1. tetragonal GeO2: revPBE cell volume V 61.36 Å³, number of formula units Z 2, volume per atom 10.23 Å³
2. Al2ZnLa4 in R-3m: r2SCAN+SOC unit cell volume (hexagonal axes, Z = 3) 639.9 Å³, volume per atom 30.47 Å³